DFT results

Formula  Symmetry  Theory  Frohlich binding (hole) [meV]  Frohlich binding (electron) [meV]
MgCdSi2As4  No. 82  r2SCAN  7  6